Simulation summary

We ran r2SCAN meta-GGA on orthorhombic Ca2NiAu (Pmmn) and found that its theoretical band gap is 0.00 eV.
When monoclinic MgPt2Si2 (C2/m) is calculated with MACE-MPA-0 (machine-learned potential), the lowest zone-center optical phonon frequency (negative if imaginary) is 83.28 cm-1.
We ran DFT (PBEsol) on rhombohedral ScInSSe (R3m) and found that its lowest zone-center optical phonon frequency (negative if imaginary) is 48.38 cm-1.
When tetragonal YRh4In6 (I-42m) is calculated with r2SCAN meta-GGA, the average volume of yttrium atoms by Bader partitioning is 17.6 Å³, the average volume of rhodium atoms by Bader partitioning is 21.3 Å³ and the average volume of indium atoms by Bader partitioning is 21.9 Å³.
We ran r2SCAN meta-GGA on the (11-20) surface of Rb2PtC2 (P-3m1) (ending in Rb2PtC2 over Rb2PtC2) and found that its theoretical electronic band gap of the surface is 0.76 eV.
We ran r2SCAN meta-GGA on rhombohedral Pr4Si3S12 (R3c) and found that its average volume of praseodymium atoms by Bader partitioning is 19.7 Å³, its average volume of silicon atoms by Bader partitioning is 5.5 Å³ and its average volume of sulfur atoms by Bader partitioning is 28.0 Å³.
When triclinic K9Hg5TlTe5 (P1) is calculated with r2SCAN+rVV10, the enthalpy of formation is -0.81 eV per atom.
When orthorhombic Y4Pd3Pt (Pmm2) is calculated with r2SCAN meta-GGA, the Y 4d orbital occupancy per atom is 1.9, the mean energy of the filled yttrium 4d states measured from the Fermi level is -2.36 eV, the Pd 4d orbital occupancy per atom is 9.3, the mean energy of the filled palladium 4d states measured from the Fermi level is -3.39 eV, the Pt 5d orbital occupancy per atom is 9.0 and the mean energy of the filled platinum 5d states measured from the Fermi level is -3.48 eV.
We ran r2SCAN with hybrid band edges on a-Er0.6Sc0.4O1.5 deposited on InAlAs2 (remark: a learned potential made the glass; this method failed its lab check; 4f levels left out) and found that its conduction band offset (CBO, Er0.6Sc0.4O1.5 relative to InAlAs2) is 1.791 eV and its valence band offset (VBO, hole barrier) is 2.616 eV.
We ran r2SCAN meta-GGA on triclinic NaPO3 (P-1) (300 K) and found that its isochoric heat capacity Cv is 2.22 MJ/(m³ K).
We ran r2SCAN+rVV10 on triclinic C12H15ClN2OS (P-1) and found that its convex hull distance ΔE_hull is 232 meV/atom, its crystal binding energy relative to isolated atoms is 4.63 eV per atom and its D_calc is 1.42 g/cm3.
We ran r2SCAN meta-GGA on trigonal LaY2P3 (P-3m1) and found that its mean Bader charge on lanthanum atoms is 1.70 e, its mean Bader charge on yttrium atoms is 1.87 e and its mean Bader charge on phosphorus atoms is -1.81 e.
Measurements on ZrCl2 (phase not stated) find a formation enthalpy of -124 kcal/mol. We ran HSE06 hybrid DFT on 3R-ZrCl2 and found that its enthalpy of formation is -1.84 eV per atom.
When the GdTaO4(001)/AlAs(110) interface is calculated with r2SCAN+rVV10, the work per unit area to separate the interface into two free surfaces is 1.21 J/m^2, the shortest nearest-neighbor distance across the interface is 1.81 Å and the interfacial dipole is -0.83 eV.
We ran r2SCAN meta-GGA on Hf on In's site next to Mo on In's site in bixbyite In2O3 (Ia-3) (remark: Hf_In–Mo_In(+4) may not be converged) and found that its (4+/3+) CTL above the VBM is 0.77 eV.
We ran r2SCAN meta-GGA on Co2MnFeS4 (I-4) and found that its magnetic moment per atom is 0.12 Bohr magnetons per atom.